Simulation summary

[BEEF-vdW] Ca2MnCl6 (space group R-3, #148): cell volume per atom = 28.2 Å³ per atom
[DFT-r2SCAN] La3Ti2O7 (space group I4/mmm, #139), (001) face, terminated by O over La: electron work function = 2.26 eV
[DFT-r2SCAN] MgCoRuGe (space group F-43m): Ge 4p orbital occupancy per atom = 3.1, occupied Ge 4p band center relative to the Fermi level = -4.29 eV
[r2SCAN+rVV10] Fr6I2Br3 (space group C2/m, #12): total spin magnetization with SOC = 0.94 μB per formula unit
[DFT-r2SCAN] Sc4Ni3Pt (space group R-3m, #166): NN Sc–Ni separation = 2.70 angstrom, NN Sc–Pt separation = 2.78 angstrom
[DFT-r2SCAN] Li5S2Cl (space group P21/c): energy above hull (E_hull) = 43 meV/atom, E_coh per atom = 3.49 eV/atom, calculated density = 1.70 g/cm³
[Eliashberg theory (on r2SCAN's linear response, with PBEsol's spin-orbit correction)] cubic Laves phase HfNi2: r2SCAN electronic specific heat coefficient γ, including any spin-orbit correction = 5.96 mJ/(mol K²), superconducting transition temperature from anisotropic Eliashberg theory in r2SCAN, including any correction for spin-orbit coupling = 0.8 K, λ = 0.52, isotropic Migdal–Eliashberg critical temperature = 0.5 K, clean-limit λ_L (r2SCAN, SOC-corrected where applicable) = 81 nm, clean-limit coherence length (r2SCAN, with any SOC correction) = 520 nm
[r2SCAN+rVV10] BaCu (space group Cmcm, #63): ω_p,a = 3.15 eV, plasma frequency along the b axis = 3.14 eV, ω_p (E ∥ c) = 3.84 eV, free-carrier plasma frequency along the direction where it is highest = 3.84 eV